When tetragonal NiRu₂ (I4/mmm, No. 139) is calculated with PBEsol, the lowest zone-center optical phonon frequency (negative if imaginary) is 178.6 cm^-1, the e-ph resistivity at 300 K (I ∥ ab) is 9.667 μΩ-cm, the c-axis electron-phonon resistivity at 300 K is 16.16 μΩ-cm and the mean free path of electrons at 300 K is 5.141 nm.
We ran r2SCAN on rhombohedral RhAuF₆ (R3̄, No. 148) and found that its Au magnetic moment is 0.82 Bohr magnetons, its Rh magnetic moment is 0.32 Bohr magnetons and its F magnetic moment is 0.12 Bohr magnetons.
We ran r2SCAN on RbTl(CO3)2 (C2/c) and found that its number of electrons in occupied 4p states per Rb atom is 6.0, its occupied Rb 4p band centre relative to the VBM is -8.56 eV, its number of electrons in occupied 6s states per Tl atom is 0.8, its occupied Tl 6s band centre relative to the VBM is -6.36 eV, its number of electrons in occupied 6p states per Tl atom is 0.8 and its occupied Tl 6p band centre relative to the VBM is -5.41 eV.
We ran r2SCAN on orthorhombic Sc₅SeS₄ (Immm, No. 71) and found that its unscreened Drude plasma energy is 5.88 eV, its minimum principal-axis bare plasma energy ħω_p,min is 5.47 eV, its first (lowest) plasmon energy is 2.75 eV, its width of the transparent window on the high-energy side of the plasmon is 0.72 eV, its Q_LSP (−ε′/ε″) at 633 nm is 2.3 and its percentage of solar radiation absorbed by an opaque slab is 28 %.
When interstitial Li in NaBH4 (P42/nmc) is calculated with r2SCAN with HSE06 band edges (remark: further charges may be stable), the number of unpaired electrons per defect of charge +1 is 0.00 and the number of unpaired electrons per defect of charge 0 is 1.
When trigonal PdAgLiF₆ (P3̄1c, No. 163) is calculated with r2SCAN, the E above hull is 1 meV atom⁻¹, the energy of cohesion is 3.40 eV per atom and the density ρ is 4.73 g cm⁻³.
We ran HSE06 on H at an interstitial site adjacent to H at an interstitial site in aluminum nitride (AlN) and found that its net spin magnetic moment ms at defect charge +2 is 0 Bohr magnetons, its net spin magnetic moment ms at defect charge 0 is 0 Bohr magnetons and its net spin magnetic moment ms at defect charge -2 is 0 Bohr magnetons.
When orthorhombic RhCa₃Si₃ (Cmcm, No. 63) is calculated with r2SCAN, the Vzz at the Rh nucleus is 6.84 ×10²¹ V/m² and the ηQ(Rh) is 0.50.
When tetragonal V₅Sb₄ (I4/m, No. 87) is calculated with HSE06, the density of states within about 0.2 eV of the Fermi energy is 0.449 states/eV per atom.
We ran r2SCAN with spin–orbit coupling on free carriers (electrons) in elpasolite YNaCs₂Br₆ (Fm3̄m, No. 225) and found that its largest ratio of power factor to scattering time at 300 K is 18 ×10¹⁰ W/(m K² s), its largest ratio of power factor to scattering time at 600 K is 29 ×10¹⁰ W/(m K² s) and its largest ratio of power factor to scattering time at 900 K is 31 ×10¹⁰ W/(m K² s).
We ran optB88-vdW on tetragonal ZnSrF₄ (I4₁/a, No. 88) (remark: doubtful: it includes the strain energy of another functional's geometry) and found that its enthalpy of formation is -3.46 eV per atom.
When HfZrB4 (P6/mmm) (1 + 1 superlattice) is calculated with PET-OMat-S (machine-learned potential), the elastic stiffness constant C44 is 253.5 GPa, the Poisson's ratio (Voigt–Reuss–Hill average) is 0.127, the aggregate compressional wave velocity VP is 7.957 km/s, the polycrystalline transverse sound velocity is 5.199 km/s and the Debye characteristic temperature from elastic data is 784.3 K.
We ran r2SCAN+rVV10 on monoclinic PaMnCsSe₄ (P2₁/m, No. 11) and found that its maximum local spin magnetic moment μ_spin within a sphere is 3.98 Bohr magnetons.
When La2Rh4NiPtB2 (I4/mmm) is calculated with WC, the density of states within about 0.2 eV of the Fermi energy is 0.140 states/eV per atom.
When hexagonal GaCdLa (P6₃/mmc, No. 194) is calculated with PBEsol, the enthalpy of formation is -0.50 eV per atom.
When AlSiTe (R-3m) is calculated with the RPA on formation and cohesion (on r2SCAN's orbitals), the ACFDT-RPA formation energy is -0.37 eV per atom and the RPA atomization energy per atom is 3.68 eV per atom.
We ran r2SCAN on SrPt2ZnIn (I-4m2) and found that its K0 is 94 GPa.
When orthorhombic Cu₂SiSe₂S (Cmc2₁, No. 36) is calculated with r2SCAN, the modulus of rigidity (G) is 34 GPa and the Young's modulus of elasticity is 89 GPa.
When orthorhombic In₅AgZr₆ (Cmmm, No. 65) is calculated with r2SCAN, the average volume per atom is 21.6 Å³/atom.
When monoclinic vanadium(IV) sulfate (V(SO₄)₂) (C2/m, No. 12) is calculated with r2SCAN+U+rVV10, the specific heat capacity at constant volume cV (T = 298 K) is 0.708 kJ/(kg K).
We ran r2SCAN on HfNi14Ga (P4/mmm) and found that its total spin magnetic moment with spin-orbit coupling is 7.04 μB per formula unit.
We ran PET-OMat-S (machine-learned potential) on MnFe2Ni (I4/mmm) (-1% biaxial strain in the (001) plane) and found that its lowest zone-center optical phonon frequency (negative if imaginary) is 193.1 cm^-1.
We ran r2SCAN on cubic FeMnTaGe (F4̄3m, No. 216) and found that its E above hull is 171 meV atom⁻¹, its energy of cohesion is 5.01 eV per atom, its density ρ is 11.95 g cm⁻³ and its heat of formation with spin-orbit effects included is -0.085 eV per atom.
When triclinic BaCoC₂O₆ (P1̄, No. 2) is calculated with r2SCAN+U, the average volume per atom is 12.4 Å³/atom.
When a neutral Ga-on-Al antisite defect (13-fold site) in trigonal Al₆Ga₂Ru (P31m, No. 157) (periodic cell with 27 atoms) is calculated with MVS, the density of states within about 0.4 eV of the Fermi energy is 0.213 states/eV per atom.
When Pd5Sn7 (I4mm) (-1.5% uniaxial strain along [100]) is calculated with PBEsol, the average volume per atom is 20.5 Å³/atom.
When electrons in NaInO2 (R-3m) is calculated with HSE06 with spin–orbit coupling, the largest ratio of power factor to scattering time at 300 K is 2.3 ×10¹⁰ W/(m K² s), the largest ratio of power factor to scattering time at 600 K is 6.4 ×10¹⁰ W/(m K² s) and the largest ratio of power factor to scattering time at 900 K is 12 ×10¹⁰ W/(m K² s).
We ran r2SCAN+rVV10 on BiGaAl2S6 (C2/c) (at 300 K) and found that its median heat-carrier MFP is 9.4 nm, its v_median of heat-carrying phonons is 1.6 km/s and its median τ of heat-carrying phonons is 8.0 ps.
We ran HSE06 on Ga2CrTeO8 (Cmmm) and found that its calculated band gap is 2.11 eV.
When monoclinic Ca₃P₃N₇ (P2/c, No. 13) is calculated with GW (G0W0@r2SCAN), the calculated minimum direct band gap is 5.59 eV, the QP renormalization factor Z_VBM is 0.79 and the Z factor at the conduction band edge is 0.83.
When monoclinic Al₆ZnMg₂ (C2/m, No. 12) is calculated with optPBE-vdW, the average volume per atom is 18.9 Å³/atom.
When In2Al5N6As (R3m) is calculated with r2SCAN, the R at 589 nm is 14.91 %, the 589 nm refractive index is 2.182, the extinction coefficient k at 589 nm is 0.364, the 193 nm refractive index is 2.166 and the extinction coefficient k at 193 nm is 1.462.